Computed values

| Formula | Symmetry | Functional | Formation energy per atom [eV/atom] |
|---|---|---|---|
| tetragonal Mg₂IrPd | P4/mmm, No. 123 | DFT (r2SCAN) | -0.55 |
| Tb2Cu2Cd | Cmmm | DFT (r2SCAN) | -0.34 |